1. La₈NiRh₂C (lanthanum nickel rhodium carbide) in P2/m: r²SCAN reflectance (450 nm) 46 %, reflectance (550 nm) 51 %, reflectance (633 nm) 52 %, reflectance (650 nm) 53 %
2. La3Pt4Al2 in C2/m: r²SCAN reflectance (450 nm) 44 %, reflectance (550 nm) 50 %, reflectance (633 nm) 55 %, reflectance (650 nm) 56 %
3. Mg12Ga6Al in R-3: r²SCAN reflectance (450 nm) 86 %, reflectance (550 nm) 85 %, reflectance (633 nm) 85 %, reflectance (650 nm) 85 %
4. Y₂H₂S in P3̄m1: r²SCAN reflectance (450 nm) 42 %, reflectance (550 nm) 39 %, reflectance (633 nm) 41 %, reflectance (650 nm) 42 %
5. Sr₄Pd₃Si (strontium palladium silicide) in Pmm2: r²SCAN reflectance (450 nm) 38 %, reflectance (550 nm) 49 %, reflectance (633 nm) 48 %, reflectance (650 nm) 48 %
6. BaLaNi₂As₂ (barium lanthanum nickel arsenide) in P3̄m1: r²SCAN reflectance (450 nm) 31 %, reflectance (550 nm) 34 %, reflectance (633 nm) 40 %, reflectance (650 nm) 41 %
7. Zr₂ZnAl₂ intermetallic in C2/m: r²SCAN reflectance (450 nm) 44 %, reflectance (550 nm) 47 %, reflectance (633 nm) 50 %, reflectance (650 nm) 51 %
8. CuAg₂SiTe₄ in I4̄: r2SCAN+rVV10 reflectance (450 nm) 27 %, reflectance (550 nm) 25 %, reflectance (633 nm) 24 %, reflectance (650 nm) 25 %
9. Ca2Au6Ge in P-3m1: r²SCAN reflectance (450 nm) 62 %, reflectance (550 nm) 70 %, reflectance (633 nm) 69 %, reflectance (650 nm) 69 %
10. TiV₂Ru intermetallic in Immm: r²SCAN reflectance (450 nm) 59 %, reflectance (550 nm) 61 %, reflectance (633 nm) 58 %, reflectance (650 nm) 58 %
11. HfCoAl intermetallic in P6̄2m: r²SCAN reflectance (450 nm) 53 %, reflectance (550 nm) 58 %, reflectance (633 nm) 56 %, reflectance (650 nm) 55 %
12. TiV₄Mo intermetallic in F4̄3m: r²SCAN reflectance (450 nm) 56 %, reflectance (550 nm) 66 %, reflectance (633 nm) 66 %, reflectance (650 nm) 66 %
13. Sc3Zn2Al2 in C2/m: r²SCAN reflectance (450 nm) 54 %, reflectance (550 nm) 52 %, reflectance (633 nm) 55 %, reflectance (650 nm) 55 %
14. SrLaNi₂Ge₄ (strontium lanthanum nickel germanide) in Amm2: r²SCAN reflectance (450 nm) 40 %, reflectance (550 nm) 44 %, reflectance (633 nm) 44 %, reflectance (650 nm) 44 %
15. MgZr4C2Bi in P-6m2: r²SCAN reflectance (450 nm) 39 %, reflectance (550 nm) 48 %, reflectance (633 nm) 53 %, reflectance (650 nm) 53 %
16. LaMg₁₁Cu intermetallic in C2/m: r²SCAN reflectance (450 nm) 72 %, reflectance (550 nm) 75 %, reflectance (633 nm) 78 %, reflectance (650 nm) 78 %
17. HfPd₅Ge (hafnium palladium germanide) in P4/mmm: r²SCAN reflectance (450 nm) 60 %, reflectance (550 nm) 60 %, reflectance (633 nm) 59 %, reflectance (650 nm) 59 %
18. Sc₄Pd₇Ge₆ (scandium palladium germanide) in Im3̄m: r²SCAN reflectance (450 nm) 42 %, reflectance (550 nm) 49 %, reflectance (633 nm) 57 %, reflectance (650 nm) 59 %
19. NpSi2 in I41/amd: r²SCAN reflectance (450 nm) 52 %, reflectance (550 nm) 53 %, reflectance (633 nm) 57 %, reflectance (650 nm) 57 %
20. La₆CoIr₂Pt intermetallic in R3: r²SCAN reflectance (450 nm) 46 %, reflectance (550 nm) 48 %, reflectance (633 nm) 49 %, reflectance (650 nm) 51 %
21. KMo₃S₃ (potassium molybdenum sulfide) in P6₃/m: r2SCAN+rVV10 reflectance (450 nm) 44 %, reflectance (550 nm) 36 %, reflectance (633 nm) 34 %, reflectance (650 nm) 34 %
22. Y4Ni3Sn in Pmm2: r²SCAN reflectance (450 nm) 49 %, reflectance (550 nm) 55 %, reflectance (633 nm) 56 %, reflectance (650 nm) 57 %
23. SrAuAl₂ intermetallic in Cmcm: r²SCAN reflectance (450 nm) 53 %, reflectance (550 nm) 49 %, reflectance (633 nm) 58 %, reflectance (650 nm) 59 %
24. Rh₂Ti₄S₉ (rhodium titanium sulfide) in P3̄c1: r²SCAN reflectance (450 nm) 35 %, reflectance (550 nm) 37 %, reflectance (633 nm) 43 %, reflectance (650 nm) 45 %
25. Pd₆La₂BAs in R3̄m: r²SCAN reflectance (450 nm) 41 %, reflectance (550 nm) 50 %, reflectance (633 nm) 51 %, reflectance (650 nm) 50 %
26. Mg₅Ge₃ (magnesium germanide) in I4/mcm: r²SCAN reflectance (450 nm) 64 %, reflectance (550 nm) 56 %, reflectance (633 nm) 58 %, reflectance (650 nm) 57 %
27. Hf3TaB4 in Pm: r²SCAN reflectance (450 nm) 45 %, reflectance (550 nm) 46 %, reflectance (633 nm) 45 %, reflectance (650 nm) 44 %
28. Ca₂MgPd₄Ga₃ intermetallic in P4̄m2: r²SCAN reflectance (450 nm) 58 %, reflectance (550 nm) 69 %, reflectance (633 nm) 72 %, reflectance (650 nm) 72 %
29. SrNi2In9 in P6/mmm: r²SCAN reflectance (450 nm) 67 %, reflectance (550 nm) 68 %, reflectance (633 nm) 71 %, reflectance (650 nm) 71 %
30. Y₂ScAgO (yttrium scandium silver oxide) in P4/mmm: r²SCAN reflectance (450 nm) 47 %, reflectance (550 nm) 54 %, reflectance (633 nm) 48 %, reflectance (650 nm) 48 %
31. Ho₂Mo₂C₃ (holmium molybdenum carbide) in C2/m: r²SCAN reflectance (450 nm) 42 %, reflectance (550 nm) 42 %, reflectance (633 nm) 44 %, reflectance (650 nm) 45 %
32. marcasite-type nickel diarsenide: r²SCAN reflectance (450 nm) 59 %, reflectance (550 nm) 59 %, reflectance (633 nm) 56 %, reflectance (650 nm) 57 %